{"compound": "orthorhombic Sr2BiSe4", "space_group": "#55", "method": "r2SCAN+rVV10", "absorption of a small sphere in water (400 to 700 nm) [μm²/μm³]": 5.1, "absorption of a small sphere in water (700 to 1350 nm) [μm²/μm³]": 11}
{"compound": "orthorhombic Pa4OsRh3", "space_group": "#25", "method": "DFT-r2SCAN", "absorption of a small sphere in water (400 to 700 nm) [μm²/μm³]": 9.7, "absorption of a small sphere in water (700 to 1350 nm) [μm²/μm³]": 4.7}
{"compound": "hexagonal Mo4GaSiC2", "space_group": "#187", "method": "DFT-r2SCAN", "absorption of a small sphere in water (400 to 700 nm) [μm²/μm³]": 14, "absorption of a small sphere in water (700 to 1350 nm) [μm²/μm³]": 4.6}
{"compound": "MgHf4InC2", "space_group": "P-6m2", "method": "DFT-r2SCAN", "absorption of a small sphere in water (400 to 700 nm) [μm²/μm³]": 18, "absorption of a small sphere in water (700 to 1350 nm) [μm²/μm³]": 5.9}
{"compound": "tetragonal V5W2Ir", "space_group": "#139", "method": "DFT-r2SCAN", "absorption of a small sphere in water (400 to 700 nm) [μm²/μm³]": 10, "absorption of a small sphere in water (700 to 1350 nm) [μm²/μm³]": 3.4}
{"compound": "monoclinic Ca2Ir2Sb", "space_group": "#15", "method": "DFT-r2SCAN", "absorption of a small sphere in water (400 to 700 nm) [μm²/μm³]": 14, "absorption of a small sphere in water (700 to 1350 nm) [μm²/μm³]": 6.1}
{"compound": "tetragonal Y2NbIr4Ge3", "space_group": "#115", "method": "DFT-r2SCAN", "absorption of a small sphere in water (400 to 700 nm) [μm²/μm³]": 11, "absorption of a small sphere in water (700 to 1350 nm) [μm²/μm³]": 5.6}
{"compound": "orthorhombic Ca3Ni3Ga8", "space_group": "#71", "method": "DFT-r2SCAN", "absorption of a small sphere in water (400 to 700 nm) [μm²/μm³]": 16, "absorption of a small sphere in water (700 to 1350 nm) [μm²/μm³]": 5.0}